DFT results

Compound	Space group	Method	Magnetization [T]	Spin polarisation at the Fermi level [%]
TiCo4Ga	F-43m	DFT (r2SCAN)	0.94	-22